{"formula": "SrMgZn2", "sg": "Pnma, orthorhombic", "xc": "DFT-r2SCAN", "number of electrons in occupied 3d states per Zn atom": 10, "occupied Zn 3d band center relative to the Fermi level [eV]": -7.40}
{"formula": "KSnBi", "sg": "P63mc", "xc": "r2SCAN+rVV10", "number of electrons in occupied 3p states per K atom": 6.0, "barycentre of the filled part of the K 3p band referenced to the valence band edge E_v [eV]": -15.34, "number of electrons in occupied 5s states per Sn atom": 1.6, "barycentre of the filled part of the Sn 5s band referenced to the valence band edge E_v [eV]": -6.90, "number of electrons in occupied 5p states per Sn atom": 2.6, "barycentre of the filled part of the Sn 5p band referenced to the valence band edge E_v [eV]": -2.28}
{"formula": "Sc4MoRu5", "sg": "P4/mmm, tetragonal", "xc": "DFT-r2SCAN", "number of electrons in occupied 3d states per Sc atom": 1.8, "occupied Sc 3d band center relative to the Fermi level [eV]": -1.94, "number of electrons in occupied 4d states per Mo atom": 5.0, "occupied Mo 4d band center relative to the Fermi level [eV]": -3.45, "number of electrons in occupied 4d states per Ru atom": 7.5, "occupied Ru 4d band center relative to the Fermi level [eV]": -2.12}
{"formula": "Hf5ZrZn4", "sg": "P4/mmm", "xc": "DFT-r2SCAN", "number of electrons in occupied 5d states per Hf atom": 3.4, "occupied Hf 5d band center relative to the Fermi level [eV]": -1.89, "number of electrons in occupied 4d states per Zr atom": 3.2, "occupied Zr 4d band center relative to the Fermi level [eV]": -1.48, "number of electrons in occupied 3d states per Zn atom": 9.9, "occupied Zn 3d band center relative to the Fermi level [eV]": -7.46}
{"formula": "SrIrInSn", "sg": "R3m, rhombohedral", "xc": "DFT-r2SCAN", "number of electrons in occupied 5s states per Sn atom": 1.4, "occupied Sn 5s band center relative to the Fermi level [eV]": -7.73, "number of electrons in occupied 5p states per Sn atom": 2.9, "occupied Sn 5p band center relative to the Fermi level [eV]": -3.09}
{"formula": "ErZnGa", "sg": "P63mc", "xc": "DFT-r2SCAN", "number of electrons in occupied 4p states per Ga atom": 2.9, "occupied Ga 4p band center relative to the Fermi level [eV]": -2.34}
{"formula": "La3YO6", "sg": "R-3, rhombohedral", "xc": "DFT-r2SCAN", "number of electrons in occupied 2p states per O atom": 4.8, "barycentre of the filled part of the O 2p band referenced to the valence band edge E_v [eV]": -1.12}
{"formula": "Pd3Ag4", "sg": "C2/m, monoclinic", "xc": "DFT-r2SCAN", "number of electrons in occupied 4d states per Pd atom": 9.5, "occupied Pd 4d band center relative to the Fermi level [eV]": -2.07, "number of electrons in occupied 4d states per Ag atom": 9.9, "occupied Ag 4d band center relative to the Fermi level [eV]": -4.42}
{"formula": "Y2Cu3Zn", "sg": "Fmmm, orthorhombic", "xc": "DFT-r2SCAN", "number of electrons in occupied 4d states per Y atom": 2.3, "occupied Y 4d band center relative to the Fermi level [eV]": -2.23, "number of electrons in occupied 3d states per Cu atom": 9.7, "occupied Cu 3d band center relative to the Fermi level [eV]": -3.22, "number of electrons in occupied 3d states per Zn atom": 9.9, "occupied Zn 3d band center relative to the Fermi level [eV]": -7.48}
{"formula": "PdAu6In2", "sg": "C2/m, monoclinic", "xc": "DFT-r2SCAN", "number of electrons in occupied 4d states per Pd atom": 9.4, "occupied Pd 4d band center relative to the Fermi level [eV]": -2.84, "number of electrons in occupied 5d states per Au atom": 9.7, "occupied Au 5d band center relative to the Fermi level [eV]": -4.64, "number of electrons in occupied 5s states per In atom": 1.3, "occupied In 5s band center relative to the Fermi level [eV]": -6.25}
{"formula": "cubic rubidium hexabromotellurate", "xc": "r2SCAN+rVV10", "number of electrons in occupied 4p states per Rb atom": 6.0, "barycentre of the filled part of the Rb 4p band referenced to the valence band edge E_v [eV]": -9.88, "number of electrons in occupied 5s states per Te atom": 2.0, "barycentre of the filled part of the Te 5s band referenced to the valence band edge E_v [eV]": -10.87, "number of electrons in occupied 5p states per Te atom": 2.9, "number of electrons in occupied 4p states per Br atom": 5.4}
{"formula": "Gd2S3-type scandium oxide", "sg": "Pnma, orthorhombic", "xc": "DFT-r2SCAN", "number of electrons in occupied 3d states per Sc atom": 1.2, "barycentre of the filled part of the Sc 3d band referenced to the valence band edge E_v [eV]": -2.72, "number of electrons in occupied 2p states per O atom": 5.0, "barycentre of the filled part of the O 2p band referenced to the valence band edge E_v [eV]": -2.27}
{"formula": "Y2Zr2O7", "sg": "C2/m", "xc": "DFT-r2SCAN", "number of electrons in occupied 4d states per Y atom": 1.1, "barycentre of the filled part of the Y 4d band referenced to the valence band edge E_v [eV]": -1.97, "number of electrons in occupied 4d states per Zr atom": 1.8, "barycentre of the filled part of the Zr 4d band referenced to the valence band edge E_v [eV]": -2.22, "number of electrons in occupied 2p states per O atom": 4.9, "barycentre of the filled part of the O 2p band referenced to the valence band edge E_v [eV]": -1.41}
{"formula": "ScSnF7", "sg": "P2_1, monoclinic", "xc": "DFT-r2SCAN", "number of electrons in occupied 2p states per F atom": 5.6, "barycentre of the filled part of the F 2p band referenced to the valence band edge E_v [eV]": -1.78}
{"formula": "LaYMgZn", "sg": "F-43m, cubic", "xc": "DFT-r2SCAN", "number of electrons in occupied 5d states per La atom": 3.0, "occupied La 5d band center relative to the Fermi level [eV]": -1.36, "number of electrons in occupied 4f states per La atom": 0.1, "occupied La 4f band center relative to the Fermi level [eV]": -0.70, "number of electrons in occupied 4d states per Y atom": 2.2, "occupied Y 4d band center relative to the Fermi level [eV]": -1.24}
{"formula": "C19H13BrO3S", "sg": "P-1, triclinic", "xc": "r2SCAN+rVV10", "number of electrons in occupied 3p states per S atom": 1.6, "barycentre of the filled part of the S 3p band referenced to the valence band edge E_v [eV]": -7.77, "number of electrons in occupied 4p states per Br atom": 5.1, "barycentre of the filled part of the Br 4p band referenced to the valence band edge E_v [eV]": -2.85}
{"formula": "ordered La2Sn0.5Ge0.5Te", "sg": "P2/m, monoclinic", "xc": "r2SCAN+rVV10", "number of electrons in occupied 5d states per La atom": 2.0, "occupied La 5d band center relative to the Fermi level [eV]": -1.91, "number of electrons in occupied 4f states per La atom": 0.1, "occupied La 4f band center relative to the Fermi level [eV]": -1.25, "number of electrons in occupied 5s states per Sn atom": 1.3, "occupied Sn 5s band center relative to the Fermi level [eV]": -6.36}
{"formula": "Sc2Rh4GaGe", "sg": "P4/mmm, tetragonal", "xc": "DFT-r2SCAN", "number of electrons in occupied 3d states per Sc atom": 1.8, "occupied Sc 3d band center relative to the Fermi level [eV]": -3.26, "number of electrons in occupied 4d states per Rh atom": 8.4, "occupied Rh 4d band center relative to the Fermi level [eV]": -3.24, "number of electrons in occupied 4s states per Ga atom": 1.2, "occupied Ga 4s band center relative to the Fermi level [eV]": -7.77}
{"formula": "Th2IrBr2", "sg": "R-3m, rhombohedral", "xc": "r2SCAN+rVV10", "number of electrons in occupied 4p states per Br atom": 5.3, "occupied Br 4p band center relative to the Fermi level [eV]": -4.67}
{"formula": "Ni5Sb2", "sg": "C2/m, monoclinic", "xc": "DFT-r2SCAN", "number of electrons in occupied 3d states per Ni atom": 9.0, "occupied Ni 3d band center relative to the Fermi level [eV]": -1.90, "number of electrons in occupied 5s states per Sb atom": 1.6, "occupied Sb 5s band center relative to the Fermi level [eV]": -10.83, "number of electrons in occupied 5p states per Sb atom": 3.6, "occupied Sb 5p band center relative to the Fermi level [eV]": -4.94}
{"formula": "Sc3V2Si3", "sg": "P6_3/mcm, hexagonal", "xc": "DFT-r2SCAN", "number of electrons in occupied 3d states per Sc atom": 2.0, "occupied Sc 3d band center relative to the Fermi level [eV]": -1.48, "number of electrons in occupied 3d states per V atom": 3.9, "occupied V 3d band center relative to the Fermi level [eV]": -1.55, "number of electrons in occupied 3p states per Si atom": 3.2, "occupied Si 3p band center relative to the Fermi level [eV]": -2.72}
{"formula": "KMnSn3O8", "sg": "Cm, monoclinic", "xc": "r2SCAN+U", "number of electrons in occupied 3p states per K atom": 6.0, "barycentre of the filled part of the K 3p band referenced to the valence band edge E_v [eV]": -14.12, "number of electrons in occupied 3d states per Mn atom": 4.9, "barycentre of the filled part of the Mn 3d band referenced to the valence band edge E_v [eV]": -4.46, "number of electrons in occupied 5s states per Sn atom": 0.6, "barycentre of the filled part of the Sn 5s band referenced to the valence band edge E_v [eV]": -8.59}
{"formula": "W2Rh3B5", "sg": "Imm2, orthorhombic", "xc": "DFT-r2SCAN", "number of electrons in occupied 5d states per W atom": 4.8, "occupied W 5d band center relative to the Fermi level [eV]": -3.70, "number of electrons in occupied 4d states per Rh atom": 8.1, "occupied Rh 4d band center relative to the Fermi level [eV]": -3.49, "number of electrons in occupied 2p states per B atom": 2.4, "occupied B 2p band center relative to the Fermi level [eV]": -4.93}
{"formula": "Ni7Zn2Ga3", "sg": "Fmmm, orthorhombic", "xc": "DFT-r2SCAN", "number of electrons in occupied 3d states per Ni atom": 8.9, "occupied Ni 3d band center relative to the Fermi level [eV]": -2.03, "number of electrons in occupied 3d states per Zn atom": 9.9, "occupied Zn 3d band center relative to the Fermi level [eV]": -7.79, "number of electrons in occupied 4s states per Ga atom": 1.3, "occupied Ga 4s band center relative to the Fermi level [eV]": -7.77}
{"formula": "V4W3Fe", "sg": "P4/mmm", "xc": "DFT-r2SCAN", "number of electrons in occupied 3d states per V atom": 3.9, "occupied V 3d band center relative to the Fermi level [eV]": -1.83, "number of electrons in occupied 5d states per W atom": 5.1, "occupied W 5d band center relative to the Fermi level [eV]": -2.32, "number of electrons in occupied 3d states per Fe atom": 6.7, "occupied Fe 3d band center relative to the Fermi level [eV]": -2.75}
{"formula": "HfTi2Bi", "sg": "P4/mmm", "xc": "DFT-r2SCAN", "number of electrons in occupied 6p states per Bi atom": 3.7, "occupied Bi 6p band center relative to the Fermi level [eV]": -3.55}
{"formula": "Pd2MnSi", "sg": "Cmcm, orthorhombic", "xc": "DFT-r2SCAN", "number of electrons in occupied 4d states per Pd atom": 9.3, "occupied Pd 4d band center relative to the Fermi level [eV]": -3.94, "number of electrons in occupied 3d states per Mn atom": 5.5, "occupied Mn 3d band center relative to the Fermi level [eV]": -3.33, "number of electrons in occupied 3p states per Si atom": 2.9, "occupied Si 3p band center relative to the Fermi level [eV]": -4.54}
{"formula": "BaFeNpO5", "sg": "C2/c, monoclinic", "xc": "r2SCAN+U", "number of electrons in occupied 5p states per Ba atom": 5.9, "barycentre of the filled part of the Ba 5p band referenced to the valence band edge E_v [eV]": -11.85, "number of electrons in occupied 3d states per Fe atom": 6.1, "barycentre of the filled part of the Fe 3d band referenced to the valence band edge E_v [eV]": -3.72, "number of electrons in occupied 6d states per Np atom": 1.7, "barycentre of the filled part of the Np 6d band referenced to the valence band edge E_v [eV]": -4.65}
{"formula": "AgCu2AsTe4", "sg": "I-42m, tetragonal", "xc": "r2SCAN+rVV10", "number of electrons in occupied 4p states per As atom": 3.1, "occupied As 4p band center relative to the Fermi level [eV]": -4.84, "number of electrons in occupied 5s states per Te atom": 1.8, "occupied Te 5s band center relative to the Fermi level [eV]": -11.66, "number of electrons in occupied 5p states per Te atom": 4.4, "occupied Te 5p band center relative to the Fermi level [eV]": -3.31}
{"formula": "Ca2Pd2Si", "sg": "Fdd2, orthorhombic", "xc": "DFT-r2SCAN", "number of electrons in occupied 4d states per Pd atom": 9.5, "occupied Pd 4d band center relative to the Fermi level [eV]": -3.64, "number of electrons in occupied 3p states per Si atom": 3.5, "occupied Si 3p band center relative to the Fermi level [eV]": -2.97}
{"formula": "RbCdPdF6", "sg": "Imma", "xc": "DFT-r2SCAN", "number of electrons in occupied 2p states per F atom": 5.7, "barycentre of the filled part of the F 2p band referenced to the valence band edge E_v [eV]": -3.74}
{"formula": "ordered CaW0.5Mo0.5O3", "sg": "P2_1/c, monoclinic", "xc": "r2SCAN+U", "number of electrons in occupied 5d states per W atom": 3.3, "barycentre of the filled part of the W 5d band referenced to the valence band edge E_v [eV]": -5.44, "number of electrons in occupied 4d states per Mo atom": 4.1, "barycentre of the filled part of the Mo 4d band referenced to the valence band edge E_v [eV]": -3.65, "number of electrons in occupied 2p states per O atom": 5.1, "barycentre of the filled part of the O 2p band referenced to the valence band edge E_v [eV]": -4.60}